Simulation summary

r²SCAN shifted to the HSE06 gap run on triclinic LiAgS4O14 (space group P-1, triclinic) finished: calculated blueshift of the absorption onset from the bandgap = 0.01 eV, direct absorption edge (α = 10 μm⁻¹) = 2.38 eV, direct contribution to the absorption coefficient at 589 nm = 0.00 per μm, photovoltaic efficiency limit of a 0.5 μm film from direct optical transitions = 15.2 %
DFT-r2SCAN run on hexagonal Ba5Al5Sn (space group P-6m2, hexagonal) finished: DOS at EF = 0.32 per eV per atom
r²SCAN+rVV10 with HSE06 band edges run on SnTe (space group Pnma), F on Te's site, in the growth that favours it most finished: formation energy E_f of the defect with charge +1 for a Fermi level at the top of the valence band = 0.79 eV, formation energy E_f of the defect with charge 0 for a Fermi level at the top of the valence band = 1.25 eV, formation energy E_f of the defect with charge -1 for a Fermi level at the top of the valence band = 1.79 eV
SCAN+rVV10 run on orthorhombic ZrTe5 (space group Cmcm, orthorhombic) finished: formation energy from the elements = -0.55 eV per atom
r²SCAN+rVV10 with HSE06 band edges run on MgSiAs2(101) [I-42d] with an Ag(110) [Fm-3m] overlayer (remark: this method failed a lab check: a barrier's change between two metals on one substrate) finished: Ec − EF at the interface = 0.797 eV, EF − Ev at the interface = 0.960 eV
r²SCAN+rVV10 run on monoclinic C15H10F5NO (space group Cc, monoclinic) finished: ΔE_hull = 331 meV per atom, E_coh = 5.12 eV per atom, D_calc = 1.64 g/cm^3
DFT-PBEsol run on Co2Zn2Ge (space group P-3m1), -2.4% uniaxial strain along [11-20] (remark: without LO-TO splitting) finished: top zone-centre optical mode = 312 cm^-1
DFT-r2SCAN run on MAX-phase Cr2AlC, dilute-limit W incorporation (remark: it replaces Cr; with a chemical potential of -0.06 eV for the replaced atom) finished: dissolution energy from the elemental solute = 0.20 eV
DFT-r2SCAN run on rhombohedral Y2Ir3Ga (space group R-3m, rhombohedral) finished: ab-plane electron-phonon resistivity at 300 K = 52.29 μΩ-cm, c-axis electron-phonon resistivity at 300 K = 22.33 μΩ-cm, λ = 0.472, electron mean free path at 300 K = 4.734 nm
DFT-r2SCAN run on monoclinic Sr2ZnUO6 (space group P21/c, monoclinic), calculated at 300 K finished: lattice thermal conductivity = 2.6 W m-1 K-1, isotopically pure lattice thermal conductivity = 2.6 W m-1 K-1, lattice thermal conductivity including grain-boundary scattering (100 nm grains) = 2.2 W m-1 K-1, phonon thermal diffusivity = 1.0 mm²/s, isochoric volumetric heat capacity = 2.53 MJ/(m³ K), heat-capacity-weighted relative anharmonic linewidth (% of phonon frequency) = 4.4
DFT-HSE06 run on trigonal AgCoInF6 (space group P-31c, trigonal) finished: calculated E_gap = 3.39 eV
r²SCAN+rVV10 run on K3IrSn12 (space group Fm-3) finished: G = 2 GPa, Young modulus = 6 GPa
DFT-r2SCAN run on monoclinic Ca3Ga2P4 (space group C2/c, monoclinic), calculated at 300 K finished: lattice thermal conductivity along the a axis within a single 100 nm grain = 1.4 W m-1 K-1, lattice thermal conductivity along the b axis within a single 100 nm grain = 1.6 W m-1 K-1, c-axis κph within one 100 nm crystallite = 1.5 W m-1 K-1
DFT-PBEsol run on monoclinic SrGa4O7 (space group C2/c, monoclinic), under uniaxial strain of -0.75% in the [010] direction finished: minimum optical phonon frequency ω_min at the Γ point (imaginary modes negative) = 71.03 cm^-1, ε∞ (isotropic average) = 3.383, orientationally averaged refractive index in the long-wavelength limit = 1.839
DFT-r2SCAN run on monoclinic Rh2SnSi (space group P21/c, monoclinic) finished: product of resistivity and electron mean free path along the least favourable axis = 30.8 ×10⁻¹⁶ Ω m²
DFT-r2SCAN run on CoN2 (space group P21/c), on the lattice of IrN2 finished: ⟨dNN⟩ = 1.532 Å, ⟨dNN⟩ (Co site, 6-fold coordination) = 2.104 Å